{"formula": "orthorhombic Sr2CuO3", "sg": "Immm, no. 71", "xc": "optPBE-vdW", "volume of the unit cell (Z = 2) [Å³]": 179.8, "volume per atom [Å³]": 14.98}
{"formula": "rhombohedral RbSnAs", "sg": "R3m, no. 160", "xc": "DFT (r2SCAN)", "volume of the unit cell (hexagonal axes, Z = 3) [Å³]": 305.4}
{"formula": "cubic Cs2TaCl6", "sg": "Fm-3m, no. 225", "xc": "DFT (PBE)", "volume of the unit cell (36 atoms) [Å³]": 1206}
{"formula": "NbSiO4", "sg": "C2", "xc": "DFT (r2SCAN)", "volume of the unit cell [Å³]": 1771, "number of atoms in the cell": 144}